tetragonal La2Zn2AsSbO2 (space group P4mm), ε_biax = +1.6% in the (001) plane; DFT-r2SCAN; lowest optical phonon at the zone centre (negative if imaginary) 50.38 cm⁻¹
rhombohedral In3GaSe2S2 (space group R3m); PET-OMat-S+D3(BJ) (machine-learned potential); lowest optical phonon at the zone centre (negative if imaginary) 19.34 cm⁻¹